Calculated properties

r2SCAN run on Au5Cs7O2 (Immm) finished: phonon free energy F_ph(50 K) = 12 meV/atom, phonon free energy F_ph(100 K) = -2 meV/atom, phonon free energy F_ph(200 K) = -44 meV/atom, phonon free energy F_ph(298 K) = -99 meV/atom, phonon free energy F_ph(600 K) = -309 meV/atom, phonon free energy F_ph(1000 K) = -648 meV/atom
r2SCAN+rVV10 run on 1T-SSeSn finished: phonon free energy F_ph(50 K) = 31 meV/atom, phonon free energy F_ph(100 K) = 27 meV/atom, phonon free energy F_ph(200 K) = 8 meV/atom, phonon free energy F_ph(298 K) = -22 meV/atom, phonon free energy F_ph(600 K) = -156 meV/atom, phonon free energy F_ph(1000 K) = -394 meV/atom
r2SCAN run on MgS3Zn2 (Imm2) finished: phonon free energy F_ph(50 K) = 41 meV/atom, phonon free energy F_ph(100 K) = 39 meV/atom, phonon free energy F_ph(200 K) = 24 meV/atom, phonon free energy F_ph(298 K) = 0.0 meV/atom, phonon free energy F_ph(600 K) = -116 meV/atom, phonon free energy F_ph(1000 K) = -328 meV/atom
r2SCAN+U run on CaO4Ti2 (Cmcm) finished: phonon free energy F_ph(50 K) = 66 meV/atom, phonon free energy F_ph(100 K) = 66 meV/atom, phonon free energy F_ph(200 K) = 59 meV/atom, phonon free energy F_ph(298 K) = 46 meV/atom, phonon free energy F_ph(600 K) = -33 meV/atom, phonon free energy F_ph(1000 K) = -192 meV/atom
r2SCAN+rVV10 run on CdCl5CsTl2 (I4/mcm) finished: phonon free energy F_ph(50 K) = 16 meV/atom, phonon free energy F_ph(100 K) = 6 meV/atom, phonon free energy F_ph(200 K) = -28 meV/atom, phonon free energy F_ph(298 K) = -74 meV/atom, phonon free energy F_ph(600 K) = -259 meV/atom, phonon free energy F_ph(1000 K) = -565 meV/atom
r2SCAN run on MnSe5Zn4 (Cm) finished: phonon free energy F_ph(50 K) = 28 meV/atom, phonon free energy F_ph(100 K) = 23 meV/atom, phonon free energy F_ph(200 K) = 1 meV/atom, phonon free energy F_ph(298 K) = -32 meV/atom, phonon free energy F_ph(600 K) = -176 meV/atom, phonon free energy F_ph(1000 K) = -426 meV/atom
r2SCAN+rVV10 run on O3PbZr (R-3) finished: phonon free energy F_ph(50 K) = 54 meV/atom, phonon free energy F_ph(100 K) = 51 meV/atom, phonon free energy F_ph(200 K) = 37 meV/atom, phonon free energy F_ph(298 K) = 15 meV/atom, phonon free energy F_ph(600 K) = -91 meV/atom, phonon free energy F_ph(1000 K) = -288 meV/atom
r2SCAN run on NaSr3TaO6 (R-3c) finished: phonon free energy F_ph(50 K) = 53 meV/atom, phonon free energy F_ph(100 K) = 51 meV/atom, phonon free energy F_ph(200 K) = 39 meV/atom, phonon free energy F_ph(298 K) = 18 meV/atom, phonon free energy F_ph(600 K) = -84 meV/atom, phonon free energy F_ph(1000 K) = -276 meV/atom
r2SCAN run on ordered Hf0.5Ti0.5SiO4 (I-4m2) finished: phonon free energy F_ph(50 K) = 89 meV/atom, phonon free energy F_ph(100 K) = 88 meV/atom, phonon free energy F_ph(200 K) = 82 meV/atom, phonon free energy F_ph(298 K) = 70 meV/atom, phonon free energy F_ph(600 K) = 2 meV/atom, phonon free energy F_ph(1000 K) = -141 meV/atom
r2SCAN run on Ga2Se6Zn3 (R3) finished: phonon free energy F_ph(50 K) = 28 meV/atom, phonon free energy F_ph(100 K) = 24 meV/atom, phonon free energy F_ph(200 K) = 2 meV/atom, phonon free energy F_ph(298 K) = -30 meV/atom, phonon free energy F_ph(600 K) = -173 meV/atom, phonon free energy F_ph(1000 K) = -421 meV/atom
r2SCAN run on AlCu (C2/m) finished: phonon free energy F_ph(50 K) = 38 meV/atom, phonon free energy F_ph(100 K) = 36 meV/atom, phonon free energy F_ph(200 K) = 21 meV/atom, phonon free energy F_ph(298 K) = -4 meV/atom, phonon free energy F_ph(600 K) = -121 meV/atom, phonon free energy F_ph(1000 K) = -336 meV/atom
r2SCAN+rVV10 run on ordered Mg0.5Zn0.5Te (Cm) finished: phonon free energy F_ph(50 K) = 25 meV/atom, phonon free energy F_ph(100 K) = 19 meV/atom, phonon free energy F_ph(298 K) = -42 meV/atom, phonon free energy F_ph(600 K) = -195 meV/atom, phonon free energy F_ph(1000 K) = -459 meV/atom
r2SCAN+U run on NiO6PtSr3 (R-3c) finished: phonon free energy F_ph(50 K) = 54 meV/atom, phonon free energy F_ph(100 K) = 52 meV/atom, phonon free energy F_ph(200 K) = 40 meV/atom, phonon free energy F_ph(298 K) = 20 meV/atom, phonon free energy F_ph(600 K) = -81 meV/atom, phonon free energy F_ph(1000 K) = -271 meV/atom
r2SCAN run on AgCuIn2S4 (I-42m) finished: phonon free energy F_ph(50 K) = 32 meV/atom, phonon free energy F_ph(100 K) = 27 meV/atom, phonon free energy F_ph(200 K) = 6 meV/atom, phonon free energy F_ph(298 K) = -26 meV/atom, phonon free energy F_ph(600 K) = -165 meV/atom, phonon free energy F_ph(1000 K) = -409 meV/atom
r2SCAN+rVV10 run on Ba6S3Se2Te (C2/m) finished: phonon free energy F_ph(50 K) = 20 meV/atom, phonon free energy F_ph(100 K) = 13 meV/atom, phonon free energy F_ph(200 K) = -14 meV/atom, phonon free energy F_ph(298 K) = -54 meV/atom, phonon free energy F_ph(600 K) = -218 meV/atom, phonon free energy F_ph(1000 K) = -496 meV/atom
r2SCAN+U run on O4VZr (C2/m) finished: phonon free energy F_ph(50 K) = 71 meV/atom, phonon free energy F_ph(100 K) = 69 meV/atom, phonon free energy F_ph(200 K) = 62 meV/atom, phonon free energy F_ph(298 K) = 47 meV/atom, phonon free energy F_ph(600 K) = -35 meV/atom, phonon free energy F_ph(1000 K) = -197 meV/atom
r2SCAN run on η-carbide-type OTi3Zn3 finished: phonon free energy F_ph(50 K) = 43 meV/atom, phonon free energy F_ph(100 K) = 41 meV/atom, phonon free energy F_ph(200 K) = 28 meV/atom, phonon free energy F_ph(298 K) = 5 meV/atom, phonon free energy F_ph(600 K) = -105 meV/atom, phonon free energy F_ph(1000 K) = -310 meV/atom
r2SCAN+rVV10 run on GeSe2Sr (Pmc21) finished: phonon free energy F_ph(50 K) = 23 meV/atom, phonon free energy F_ph(100 K) = 17 meV/atom, phonon free energy F_ph(200 K) = -7 meV/atom, phonon free energy F_ph(298 K) = -44 meV/atom, phonon free energy F_ph(600 K) = -198 meV/atom, phonon free energy F_ph(1000 K) = -463 meV/atom
r2SCAN+rVV10 run on NiBi3 (Pnma) finished: phonon free energy F_ph(50 K) = 14 meV/atom, phonon free energy F_ph(100 K) = 3 meV/atom, phonon free energy F_ph(200 K) = -33 meV/atom, phonon free energy F_ph(298 K) = -81 meV/atom, phonon free energy F_ph(600 K) = -272 meV/atom, phonon free energy F_ph(1000 K) = -586 meV/atom
r2SCAN run on Ag2MnGeS4 (I-4) finished: phonon free energy F_ph(50 K) = 33 meV/atom, phonon free energy F_ph(100 K) = 28 meV/atom, phonon free energy F_ph(200 K) = 6 meV/atom, phonon free energy F_ph(298 K) = -26 meV/atom, phonon free energy F_ph(600 K) = -166 meV/atom, phonon free energy F_ph(1000 K) = -410 meV/atom
r2SCAN run on brannerite-type O6ThTi2 finished: phonon free energy F_ph(50 K) = 67 meV/atom, phonon free energy F_ph(100 K) = 65 meV/atom, phonon free energy F_ph(200 K) = 56 meV/atom, phonon free energy F_ph(298 K) = 39 meV/atom, phonon free energy F_ph(600 K) = -48 meV/atom, phonon free energy F_ph(1000 K) = -218 meV/atom
r2SCAN run on F6K2Pt (P-3m1) finished: phonon free energy F_ph(50 K) = 46 meV/atom, phonon free energy F_ph(100 K) = 43 meV/atom, phonon free energy F_ph(200 K) = 26 meV/atom, phonon free energy F_ph(298 K) = 0.0 meV/atom, phonon free energy F_ph(600 K) = -118 meV/atom, phonon free energy F_ph(1000 K) = -333 meV/atom
r2SCAN+rVV10 run on ordered CdTe0.25Se0.25S0.5 (I-42m) finished: phonon free energy F_ph(50 K) = 25 meV/atom, phonon free energy F_ph(100 K) = 18 meV/atom, phonon free energy F_ph(200 K) = -8 meV/atom, phonon free energy F_ph(298 K) = -46 meV/atom, phonon free energy F_ph(600 K) = -203 meV/atom, phonon free energy F_ph(1000 K) = -472 meV/atom
r2SCAN+rVV10 run on PbSnTe2 (R3m) finished: phonon free energy F_ph(50 K) = 12 meV/atom, phonon free energy F_ph(100 K) = 2 meV/atom, phonon free energy F_ph(200 K) = -34 meV/atom, phonon free energy F_ph(298 K) = -83 meV/atom, phonon free energy F_ph(600 K) = -276 meV/atom, phonon free energy F_ph(1000 K) = -592 meV/atom
r2SCAN run on CsF6Pa (R-3) finished: phonon free energy F_ph(50 K) = 37 meV/atom, phonon free energy F_ph(100 K) = 31 meV/atom, phonon free energy F_ph(200 K) = 8 meV/atom, phonon free energy F_ph(298 K) = -25 meV/atom, phonon free energy F_ph(600 K) = -167 meV/atom, phonon free energy F_ph(1000 K) = -414 meV/atom
r2SCAN+U run on FeO6S2 (P-1) finished: phonon free energy F_ph(50 K) = 88 meV/atom, phonon free energy F_ph(100 K) = 86 meV/atom, phonon free energy F_ph(200 K) = 76 meV/atom, phonon free energy F_ph(298 K) = 60 meV/atom, phonon free energy F_ph(600 K) = -22 meV/atom, phonon free energy F_ph(1000 K) = -182 meV/atom
r2SCAN run on S3Y2 (Pnma) finished: phonon free energy F_ph(50 K) = 37 meV/atom, phonon free energy F_ph(100 K) = 34 meV/atom, phonon free energy F_ph(200 K) = 20 meV/atom, phonon free energy F_ph(298 K) = -6 meV/atom, phonon free energy F_ph(600 K) = -125 meV/atom, phonon free energy F_ph(1000 K) = -342 meV/atom
r2SCAN+rVV10 run on As2BeK2Rb2 (R-3m) finished: phonon free energy F_ph(50 K) = 25 meV/atom, phonon free energy F_ph(100 K) = 17 meV/atom, phonon free energy F_ph(200 K) = -12 meV/atom, phonon free energy F_ph(298 K) = -52 meV/atom, phonon free energy F_ph(600 K) = -219 meV/atom, phonon free energy F_ph(1000 K) = -499 meV/atom
r2SCAN run on Ba2Nb2O7 (C2/m) finished: phonon free energy F_ph(50 K) = 58 meV/atom, phonon free energy F_ph(100 K) = 54 meV/atom, phonon free energy F_ph(200 K) = 39 meV/atom, phonon free energy F_ph(298 K) = 15 meV/atom, phonon free energy F_ph(600 K) = -95 meV/atom, phonon free energy F_ph(1000 K) = -297 meV/atom
r2SCAN run on GdHO5S (P21/c) finished: phonon free energy F_ph(50 K) = 116 meV/atom, phonon free energy F_ph(100 K) = 114 meV/atom, phonon free energy F_ph(200 K) = 106 meV/atom, phonon free energy F_ph(298 K) = 91 meV/atom, phonon free energy F_ph(600 K) = 17 meV/atom, phonon free energy F_ph(1000 K) = -131 meV/atom
r2SCAN+rVV10 run on Ga2HgSe2 (R-3m) (remark: At 298 K the displacement of Hg is too large for harmonic theory to hold) finished: phonon free energy F_ph(50 K) = 22 meV/atom, phonon free energy F_ph(100 K) = 13 meV/atom, phonon free energy F_ph(200 K) = -19 meV/atom, phonon free energy F_ph(298 K) = -61 meV/atom, phonon free energy F_ph(600 K) = -234 meV/atom, phonon free energy F_ph(1000 K) = -523 meV/atom
r2SCAN run on As3Sc4Te (Cmmm) finished: phonon free energy F_ph(50 K) = 32 meV/atom, phonon free energy F_ph(100 K) = 29 meV/atom, phonon free energy F_ph(200 K) = 12 meV/atom, phonon free energy F_ph(298 K) = -17 meV/atom, phonon free energy F_ph(600 K) = -146 meV/atom, phonon free energy F_ph(1000 K) = -376 meV/atom